DFT results

crystal, space group, theory, mean coefficient of linear thermal expansion at T = 300 K [ppm/°C], macroscopic Grüneisen parameter at 300 K, heat capacity at 300 K under constant pressure [J/(mol K)], S(298.15 K) [J/(mol K)], experimental value
Mo, Im-3m, PET-OMAD-S (machine-learned potential), 5.473, 1.686, 23.44, 29.01, "linear thermal expansion coefficient 5.1 10⁻⁶/K (approximate), Grüneisen parameter 1.52, heat capacity 24.06 J/(mol K) (bcc, 298.15 K), standard entropy 28.7 J/(mol K) (298 K)"
Cd2SeS, "P-4m2, no. 115", GGA-PBEsol, 4.022, 0.463, 94.64, 158.68, -